1. Ba₂YbTaO₆ (#225): HSE06 computed energy band gap 4.89 eV
2. LaRu₂BGe₂ (#123): HISS computed energy band gap 0.00 eV
3. C₃H₃AgN₂ (#61): r2SCAN+rVV10 shifted to the HSE06 gap energy at which direct absorption first reaches 1 per micrometre 3.89 eV, computed absorption threshold measured from the band-gap energy 0.05 eV, energy at which direct absorption first reaches 10 per micrometre 4.34 eV, direct contribution to the absorption coefficient at 589 nm 0.00 per μm, maximum theoretical PV efficiency for a 0.5-micrometer-thick absorber (direct absorption only) 0.1 %
4. La₄Pd₂Zn₂BC (#139): PET-MAD-S 1.6 (machine-learned potential) softest optical mode frequency at q = 0 (negative if unstable) 26.45 cm⁻¹
5. Ti₂GeO₆ (#162): HSE06 computed energy band gap 2.80 eV
6. ScMg3Cu8 (P3m1): r2SCAN mean Bader basin volume V_Bader of Sc 11.6 Å³, mean Bader basin volume V_Bader of Mg 6.1 Å³, mean Bader basin volume V_Bader of Cu 17.5 Å³
7. Er2MgSe4 (Fd-3m), at 300 K: r2SCAN+rVV10 median mean free path (MFP) of heat-conducting phonons 110 nm, median group velocity of heat-carrying phonons 1.8 km s⁻¹, median relaxation time τ of the heat carriers 43 ps
8. Ba2GaBiP (P21/m): r2SCAN+rVV10 second-order elastic constant C46 -2.4 GPa